- amorphous Ag15Se60Te25: r²SCAN+rVV10 (remark: a learned potential made the glass) vibrational entropy at 300 K 5.68 k_B per atom, zero-point energy 20.3 meV/atom
- YbSn3 in Pm-3m: DFT-r2SCAN energy above hull 0.0 meV/atom, cohesive energy 3.37 eV/atom, states at Fermi level 0.30 per eV per atom, unenhanced Sommerfeld coefficient 2.80 mJ/(mol K²), density 8.56 g/cm³, formation energy with spin-orbit coupling -0.413 eV/atom; vs experiment: formation enthalpy = -42.1 kcal/mol, or -0.4564 eV/atom (AuCu3 type)